Calculated properties

tetragonal CoSb2O4 [P4_2/m, no. 84] by HSE -> electronic permittivity 4.42, refractive index 2.10, birefringence 0.068, reflectance below the gap 0.126, electronic polarisability 13.8 Å³ per formula unit
triclinic Na2C6O4Br2·4H2O [P-1, no. 2] by r²SCAN + spin-orbit coupling -> undoped conductivity over relaxation time (best conducting, 900 K) 0.0013 ×10¹⁸ per Ω m s, undoped conductivity over relaxation time (second, 900 K) 0.00023 ×10¹⁸ per Ω m s, undoped conductivity over relaxation time (third, 900 K) 7.3e-05 ×10¹⁸ per Ω m s
trigonal Sc2WO6 [P321, no. 150] by r²SCAN -> work of adhesion to Ag(001) by r2SCAN 0.21 J/m², energy of the interface with Ag(001) by r2SCAN 2.06 J/m², wetting ratio with Ag(001) by r2SCAN 0.10
tetragonal Ga2SiS [I-42d, no. 122] by r²SCAN -> volume 21.5 Å³ per atom
Ba6SbTe2I3 [C2/m] by r²SCAN+rVV10 -> volume 43.0 Å³ per atom
tetragonal La3RuSbSiO2Cl [P4/nmm, no. 129] by r²SCAN+rVV10 -> mean surface energy of the equilibrium shape 0.81 J/m², share of the equilibrium shape on its main form of face 53 %, flatness of the equilibrium shape 2.73, elongation of the equilibrium shape 1, sphericity of the equilibrium shape 0.79, formation energy of a 5 nm particle -2.281 eV per atom
polar orthorhombic ZrO2, silver at the zirconium position (AgZr) by r²SCAN with HSE06 band edges -> transition level above valence band (-1/-2) 2.01 eV, transition level below conduction band (-1/-2) 3.48 eV, transition level above valence band (-2/-3) 2.90 eV, transition level below conduction band (-2/-3) 2.59 eV
orthorhombic SrCa2Pd [Pnma, no. 62] by r²SCAN -> quadrupole coupling size (Ca) 1.82 MHz, highest NQR line (Ca) 0.376 MHz, field gradient Vzz (Pd) 6.02 ×10²¹ V/m², field gradient's asymmetry (Pd) 0.35, quadrupole coupling size (Pd) 96.0 MHz, highest NQR line (Pd) 28.2 MHz